Calculated properties

Ac₂FeInO₆ [C2/m, #12]; r2SCAN+U; energy separation to the next valence band of the same spin: 0.36 eV
RbGdMgTe₃ [Cmcm, #63]; r2SCAN+rVV10; energy separation to the next valence band of the same spin: 0.00 eV
Rb₂TcBr₄F₂ [C2/m, #12]; r2SCAN+rVV10; energy separation to the next valence band of the same spin: 0.03 eV
Rb₃Ag₂HP₄O₁₄ [P1̄, #2]; r2SCAN meta-GGA; energy separation to the next valence band of the same spin: 0.00 eV
KPbPtBr₆ [P1, #1]; r2SCAN+rVV10; energy separation to the next valence band of the same spin: 0.69 eV
Gd₂UN₄ [Pbam, #55]; r2SCAN meta-GGA; energy separation to the next valence band of the same spin: 0.19 eV
NiAsO₃ [P1, #1]; r2SCAN+U; energy separation to the next valence band of the same spin: 0.17 eV
Ba₃Hf₂VO₉ [C2/m, #12]; r2SCAN+U; energy separation to the next valence band of the same spin: 1.03 eV
Na₃LiNiTeO₆ [C2, #5]; r2SCAN+U; energy separation to the next valence band of the same spin: 0.09 eV
Li₃Co(BO₃)₂ [P1̄, #2]; r2SCAN+U; energy separation to the next valence band of the same spin: 0.00 eV
MnSb2Te4 [C2/m]; r2SCAN+rVV10; energy separation to the next valence band of the same spin: 0.06 eV
perovskite erbium orthochromite; r2SCAN+U; energy separation to the next valence band of the same spin: 0.00 eV
ferrous fluoride [Pbcn, #60]; r2SCAN+U; energy separation to the next valence band of the same spin: 0.00 eV
Sr3PdIrO6 [C2/c]; r2SCAN meta-GGA; energy separation to the next valence band of the same spin: 0.15 eV
FeWO4 [Pbcn]; r2SCAN+U; energy separation to the next valence band of the same spin: 0.00 eV
NiRuSbO₆ [P3̄1c, #163]; r2SCAN+U; energy separation to the next valence band of the same spin: 0.00 eV
K₂LiPdF₆ [I4/mmm, #139]; r2SCAN meta-GGA; energy separation to the next valence band of the same spin: 0.99 eV
AlTaVO₆ [P4₂nm, #102]; r2SCAN+U; energy separation to the next valence band of the same spin: 0.48 eV
EuGdAl3O7 [P21]; r2SCAN meta-GGA; energy separation to the next valence band of the same spin: 0.00 eV
PbIn₂PuO₈ [Cmmm, #65]; r2SCAN meta-GGA; energy separation to the next valence band of the same spin: 0.58 eV
Ra₂UZrO₆ [Fm3̄m, #225]; r2SCAN+U; energy separation to the next valence band of the same spin: 0.40 eV
Cs₂CoPt₂Se₄ [Fmmm, #69]; r2SCAN+rVV10; energy separation to the next valence band of the same spin: 0.16 eV
Na₃Li₃MnI₈ [R3̄m, #166]; r2SCAN+U+rVV10; energy separation to the next valence band of the same spin: 0.12 eV
CaCoSi₂O₆ pyroxene; r2SCAN+U; energy separation to the next valence band of the same spin: 0.05 eV